La6AsP2Se3 (space group C2/m)
functional: r²SCAN+rVV10
ε2 at 3 eV excluding the intraband (Drude) term: 5.0
ε2 at 5 eV excluding the intraband (Drude) term: 7.9

Pt2CuZn3 (space group P-3m1)
functional: DFT (r2SCAN)
ε2 at 3 eV excluding the intraband (Drude) term: 6.6
ε2 at 5 eV excluding the intraband (Drude) term: 7.1

Pd3Pt4Zn2 (space group C2/m)
functional: DFT (r2SCAN)
ε2 at 0.5 eV excluding the intraband (Drude) term: 112
ε2 at 0.75 eV excluding the intraband (Drude) term: 68
ε2 at 1 eV excluding the intraband (Drude) term: 45
ε2 at 1.25 eV excluding the intraband (Drude) term: 32
ε2 at 1.5 eV excluding the intraband (Drude) term: 25
ε2 at 2 eV excluding the intraband (Drude) term: 17

BaCu2Sb2 (space group I4/mmm)
functional: DFT (r2SCAN)
ε2 at 0.5 eV excluding the intraband (Drude) term: 28
ε2 at 0.75 eV excluding the intraband (Drude) term: 12
ε2 at 1 eV excluding the intraband (Drude) term: 8.4
ε2 at 1.25 eV excluding the intraband (Drude) term: 9.8
ε2 at 1.5 eV excluding the intraband (Drude) term: 12
ε2 at 2 eV excluding the intraband (Drude) term: 18

Hf3N8Sc5 (space group R-3m)
functional: DFT (r2SCAN)
ε2 at 3 eV excluding the intraband (Drude) term: 1.9
ε2 at 5 eV excluding the intraband (Drude) term: 5.4

MoPt3Rh (space group Cm)
functional: DFT (r2SCAN)
ε2 at 3 eV excluding the intraband (Drude) term: 25
ε2 at 5 eV excluding the intraband (Drude) term: 6.6

zirconium diantimonide (space group I4/mcm)
functional: DFT (r2SCAN)
ε2 at 0.5 eV excluding the intraband (Drude) term: 26
ε2 at 0.75 eV excluding the intraband (Drude) term: 16
ε2 at 1 eV excluding the intraband (Drude) term: 14
ε2 at 1.25 eV excluding the intraband (Drude) term: 18
ε2 at 1.5 eV excluding the intraband (Drude) term: 27
ε2 at 2 eV excluding the intraband (Drude) term: 23

AgCa4Rh (space group C2/c)
functional: DFT (r2SCAN)
ε2 at 0.5 eV excluding the intraband (Drude) term: 66
ε2 at 0.75 eV excluding the intraband (Drude) term: 45
ε2 at 1 eV excluding the intraband (Drude) term: 32
ε2 at 1.25 eV excluding the intraband (Drude) term: 23
ε2 at 1.5 eV excluding the intraband (Drude) term: 16
ε2 at 2 eV excluding the intraband (Drude) term: 9.0

Nb12PtZn3 (space group Pmmm)
functional: DFT (r2SCAN)
ε2 at 0.5 eV excluding the intraband (Drude) term: 162
ε2 at 0.75 eV excluding the intraband (Drude) term: 73
ε2 at 1 eV excluding the intraband (Drude) term: 49
ε2 at 1.25 eV excluding the intraband (Drude) term: 45
ε2 at 1.5 eV excluding the intraband (Drude) term: 41
ε2 at 2 eV excluding the intraband (Drude) term: 28

LaZr2Rh2 (space group I4/mmm)
functional: DFT (r2SCAN)
ε2 at 0.5 eV excluding the intraband (Drude) term: 54
ε2 at 0.75 eV excluding the intraband (Drude) term: 31
ε2 at 1 eV excluding the intraband (Drude) term: 25
ε2 at 1.25 eV excluding the intraband (Drude) term: 26
ε2 at 1.5 eV excluding the intraband (Drude) term: 25
ε2 at 2 eV excluding the intraband (Drude) term: 21

AgHg2InSe4 (space group I-42m)
functional: r²SCAN+rVV10
ε2 at 0.5 eV excluding the intraband (Drude) term: 3.4
ε2 at 0.75 eV excluding the intraband (Drude) term: 3.2
ε2 at 1 eV excluding the intraband (Drude) term: 3.2
ε2 at 1.25 eV excluding the intraband (Drude) term: 3.2
ε2 at 1.5 eV excluding the intraband (Drude) term: 3.4
ε2 at 2 eV excluding the intraband (Drude) term: 5.2

tetragonal triuranium silicide
functional: DFT (r2SCAN)
ε2 at 3 eV excluding the intraband (Drude) term: 23
ε2 at 5 eV excluding the intraband (Drude) term: 14

ordered CaIrIn0.5Al1.5 (space group Cm)
functional: DFT (r2SCAN)
ε2 at 0.5 eV excluding the intraband (Drude) term: 53
ε2 at 0.75 eV excluding the intraband (Drude) term: 29
ε2 at 1 eV excluding the intraband (Drude) term: 27
ε2 at 1.25 eV excluding the intraband (Drude) term: 21
ε2 at 1.5 eV excluding the intraband (Drude) term: 19
ε2 at 2 eV excluding the intraband (Drude) term: 9.7

scandium monoselenide (space group P6_3/mmc)
functional: DFT (r2SCAN)
ε2 at 3 eV excluding the intraband (Drude) term: 4.2
ε2 at 5 eV excluding the intraband (Drude) term: 10

CuInZr (space group Cmcm)
functional: DFT (r2SCAN)
ε2 at 0.5 eV excluding the intraband (Drude) term: 32
ε2 at 0.75 eV excluding the intraband (Drude) term: 25
ε2 at 1 eV excluding the intraband (Drude) term: 25
ε2 at 1.25 eV excluding the intraband (Drude) term: 24
ε2 at 1.5 eV excluding the intraband (Drude) term: 23
ε2 at 2 eV excluding the intraband (Drude) term: 20

AgNi3Sn4Y2 (space group P-4m2)
functional: DFT (r2SCAN)
ε2 at 0.5 eV excluding the intraband (Drude) term: 41
ε2 at 0.75 eV excluding the intraband (Drude) term: 35
ε2 at 1 eV excluding the intraband (Drude) term: 24
ε2 at 1.25 eV excluding the intraband (Drude) term: 17
ε2 at 1.5 eV excluding the intraband (Drude) term: 16
ε2 at 2 eV excluding the intraband (Drude) term: 12